First-principles data

InAsO$_{4}$ (Cmmm) was studied in PBE, where its conventional cell volume (12 atoms) equals 138.0 Å³ and its volume per atom equals 11.50 Å³.

Within r2SCAN, TiCoAl$_{2}$ (Fm$\bar{3}$m) is found to have a cell volume V of 218.8 Å³ and a number of atoms in the cell of 16.

GaAl5P6 (Cm) was studied in PET-MAD-S 1.6 (machine-learned potential), where its unit-cell volume (24 atoms) equals 491.5 Å³.

Within SevenNet-l3i5 (machine-learned potential), NdAlGe (I41md) is found to have a conventional cell volume of 269.7 Å³ and a number of formula units Z of 4.

Zr$_{10}$AlGaSn$_{6}$ (P$\bar{3}$1m) was studied in r2SCAN, where its unit cell volume equals 386.8 Å³, its number of formula units Z equals 1 and its volume per atom equals 21.49 Å³.

ordered Cd$_{0.8}$Zn$_{0.2}$S$_{0.2}$Te$_{0.8}$ (R3m) was studied in Stillinger-Weber (force field), where its volume of the conventional unit cell (hexagonal axes, 30 atoms) equals 925.5 Å³.

Within PET-OMAD-S (machine-learned potential), Ru3Ga (P63/mmc) is found to have a unit-cell volume (Z = 2) of 107.9 Å³.

CrB-type BaPb (Cmcm) was studied in LDA, where its unit cell volume equals 307.4 Å³, its number of atoms in the cell equals 8 and its volume per atom equals 38.43 Å³.

CaDyIr$_{2}$Al (C2) was studied in r2SCAN, where its cell volume V (Z = 2) equals 201.4 Å³.

Within r2SCAN+D4, hexagonal GeSe is found to have a volume of the conventional unit cell of 191.6 Å³ and a number of atoms in the cell of 8.

Sn3N4 (I-43d) was studied in SevenNet-l3i5 (machine-learned potential), where its volume of the unit cell equals 439.2 Å³, its number of atoms in the cell equals 28 and its volume per atom equals 15.69 Å³.

Within WC, AgCd$_{2}$InS$_{4}$ (I$\bar{4}$2m) is found to have a cell volume V of 394.0 Å³ and a number of formula units Z of 2.

Ba$_{2}$TmNbO$_{6}$ (Fm$\bar{3}$m) was studied in r2SCAN, where its cell volume (40 atoms) equals 592.0 Å³.

Within r2SCAN+rVV10, La3Ce2ThP6 (C2/m) is found to have a unit-cell volume of 636.7 Å³ and a number of atoms in the cell of 24.

rock-salt ZrO (Fm$\bar{3}$m) was studied in LDA, where its volume of the conventional unit cell equals 90.86 Å³ and its number of formula units Z equals 4.

Within r2SCANh, Ca2CuO3 (Immm) is found to have a unit-cell volume (Z = 2) of 148.3 Å³.